crystal, symmetry, method, result
Y6As5Se, C2/m, r²SCAN, plasma frequency ωp 3.34 eV; RMS Fermi velocity 7.90 ×10⁵ m/s; ρ·λ 35.1 ×10⁻¹⁶ Ω m²; lowest plasma frequency ωp 3.28 eV; maximum plasma frequency 3.41 eV; ρλ along the most favorable axis 33.7 ×10⁻¹⁶ Ω m²
LaNiIrSnP, P4/nmm, r²SCAN, plasma frequency ωp 3.41 eV; RMS Fermi velocity 4.61 ×10⁵ m/s; ρ·λ 21.1 ×10⁻¹⁶ Ω m²; lowest plasma frequency ωp 3.11 eV; maximum plasma frequency 3.54 eV; ρλ along the most favorable axis 19.3 ×10⁻¹⁶ Ω m²
YSb4Te7, P-3m1, r2SCAN+rVV10, plasma frequency ωp 2.19 eV; RMS Fermi velocity 3.84 ×10⁵ m/s; ρ·λ 42.5 ×10⁻¹⁶ Ω m²; lowest plasma frequency ωp 1.32 eV; maximum plasma frequency 2.52 eV; ρλ along the most favorable axis 33.1 ×10⁻¹⁶ Ω m²
Mg2PdAu, Fm-3m, r²SCAN, plasma frequency ωp 8.21 eV; RMS Fermi velocity 11.9 ×10⁵ m/s; ρ·λ 8.82 ×10⁻¹⁶ Ω m²
La2Co2Ga2N, C2/m, r²SCAN, plasma frequency ωp 1.66 eV; RMS Fermi velocity 2.53 ×10⁵ m/s; ρ·λ 48.8 ×10⁻¹⁶ Ω m²; lowest plasma frequency ωp 0.97 eV; maximum plasma frequency 2.19 eV; ρλ along the most favorable axis 30.1 ×10⁻¹⁶ Ω m²
BaRh12Si6, R-3m, r²SCAN, plasma frequency ωp 3.08 eV; RMS Fermi velocity 3.30 ×10⁵ m/s; ρ·λ 18.6 ×10⁻¹⁶ Ω m²; lowest plasma frequency ωp 3.04 eV; maximum plasma frequency 3.17 eV; ρλ along the most favorable axis 18.0 ×10⁻¹⁶ Ω m²
Ba2MgPt4In3, P-4m2, r²SCAN, plasma frequency ωp 4.33 eV; RMS Fermi velocity 6.13 ×10⁵ m/s; ρ·λ 16.8 ×10⁻¹⁶ Ω m²; lowest plasma frequency ωp 3.48 eV; maximum plasma frequency 4.69 eV; ρλ along the most favorable axis 14.0 ×10⁻¹⁶ Ω m²
Y6NiRh5, Cmmm, r²SCAN, plasma frequency ωp 3.86 eV; RMS Fermi velocity 4.91 ×10⁵ m/s; ρ·λ 18.7 ×10⁻¹⁶ Ω m²; lowest plasma frequency ωp 3.50 eV; maximum plasma frequency 4.10 eV; ρλ along the most favorable axis 17.6 ×10⁻¹⁶ Ω m²
Mn2Rh3Ga, Cmmm, r²SCAN, plasma frequency ωp 3.15 eV; RMS Fermi velocity 3.91 ×10⁵ m/s; ρ·λ 21.0 ×10⁻¹⁶ Ω m²; lowest plasma frequency ωp 1.78 eV; maximum plasma frequency 3.80 eV; ρλ along the most favorable axis 15.5 ×10⁻¹⁶ Ω m²
Ti6CoAl2, P-62m, r²SCAN, plasma frequency ωp 1.74 eV; RMS Fermi velocity 1.33 ×10⁵ m/s; ρ·λ 23.5 ×10⁻¹⁶ Ω m²; lowest plasma frequency ωp 1.68 eV; maximum plasma frequency 1.84 eV; ρλ along the most favorable axis 21.6 ×10⁻¹⁶ Ω m²
La2CuAu, Amm2, r²SCAN, plasma frequency ωp 3.58 eV; RMS Fermi velocity 4.61 ×10⁵ m/s; ρ·λ 18.5 ×10⁻¹⁶ Ω m²; lowest plasma frequency ωp 3.54 eV; maximum plasma frequency 3.68 eV; ρλ along the most favorable axis 16.8 ×10⁻¹⁶ Ω m²
Ba3TiIr2O9, P63/mmc, r²SCAN, plasma frequency ωp 1.06 eV; RMS Fermi velocity 1.49 ×10⁵ m/s; ρ·λ 74.2 ×10⁻¹⁶ Ω m²; lowest plasma frequency ωp 0.74 eV; maximum plasma frequency 1.50 eV; ρλ along the most favorable axis 37.7 ×10⁻¹⁶ Ω m²
NaEuAg2In4, Amm2, r²SCAN, plasma frequency ωp 3.85 eV; RMS Fermi velocity 5.85 ×10⁵ m/s; ρ·λ 21.2 ×10⁻¹⁶ Ω m²; lowest plasma frequency ωp 3.16 eV; maximum plasma frequency 4.41 eV; ρλ along the most favorable axis 16.7 ×10⁻¹⁶ Ω m²
BaMgPdGa2, Imm2, r²SCAN, plasma frequency ωp 4.11 eV; RMS Fermi velocity 6.00 ×10⁵ m/s; ρ·λ 18.8 ×10⁻¹⁶ Ω m²; lowest plasma frequency ωp 3.78 eV; maximum plasma frequency 4.44 eV; ρλ along the most favorable axis 17.0 ×10⁻¹⁶ Ω m²
Y5Cu2Ag, I4/mcm, r²SCAN, plasma frequency ωp 2.08 eV; RMS Fermi velocity 2.15 ×10⁵ m/s; ρ·λ 26.7 ×10⁻¹⁶ Ω m²; lowest plasma frequency ωp 2.00 eV; maximum plasma frequency 2.12 eV; ρλ along the most favorable axis 25.7 ×10⁻¹⁶ Ω m²
FePd9Ga2, P4/mmm, r²SCAN, plasma frequency ωp 3.12 eV; RMS Fermi velocity 2.74 ×10⁵ m/s; ρ·λ 16.2 ×10⁻¹⁶ Ω m²; lowest plasma frequency ωp 2.31 eV; maximum plasma frequency 3.46 eV; ρλ along the most favorable axis 13.4 ×10⁻¹⁶ Ω m²